Simulation summary

With r2SCAN+rVV10, we obtain for tetragonal Pt2Si(100) on top of cubic PbSe(100) (remark: this method failed a lab check: work of separation) an interfacial work of separation of 1.17 J/m2.
With r2SCAN meta-GGA, we obtain for intermetallic Sr2PdAg2 (space group C2/m) an imaginary part of the interband dielectric function at 0.5 eV of 54, an imaginary part of the interband dielectric function at 0.75 eV of 30, an imaginary part of the interband dielectric function at 1 eV of 21, an imaginary part of the interband dielectric function at 1.25 eV of 15, an imaginary part of the interband dielectric function at 1.5 eV of 15 and an imaginary part of the interband dielectric function at 2 eV of 12.
With r2SCAN meta-GGA, we obtain for Sr2AgF6 (strontium silver fluoride) (space group Cmce) a minimum silver–fluorine bond distance d_min of 2.09 Å and a minimum strontium–fluorine bond distance d_min of 2.48 Å.
With HSE06 + spin-orbit coupling, we obtain for positive charge carriers (holes) in MgGe2O5 (space group C2/c) a peak thermoelectric power factor per relaxation time at 300 K of 15 ×10¹⁰ W/(m K² s), a peak thermoelectric power factor per relaxation time at 600 K of 29 ×10¹⁰ W/(m K² s) and a peak thermoelectric power factor per relaxation time at 900 K of 33 ×10¹⁰ W/(m K² s).